Computed values

| Compound | Symmetry | Functional | Result |
|---|---|---|---|
| Zr<sub>2</sub>Hf<sub>2</sub>C<sub>3</sub>O | R-3m | r2SCAN meta-GGA | nearest-neighbour Zr–C distance 2.25 Å; nearest-neighbour Hf–C distance 2.30 Å; nearest-neighbour Zr–O distance 2.39 Å |
| Sr<sub>4</sub>SbS<sub>2</sub> | Cmcm | r2SCAN+rVV10 | nearest-neighbour Sr–S distance 2.91 Å; nearest-neighbour Sr–Sb distance 3.29 Å |
| PaNaCsBr<sub>6</sub> | P-31c | r2SCAN+rVV10 | nearest-neighbour Pa–Br distance 2.81 Å; nearest-neighbour Na–Br distance 2.93 Å; nearest-neighbour Cs–Br distance 3.56 Å |
| Tl<sub>2</sub>GeCl<sub>4</sub> | I4/mmm | r2SCAN+rVV10 | nearest-neighbour Ge–Cl distance 2.56 Å; nearest-neighbour Tl–Cl distance 3.01 Å |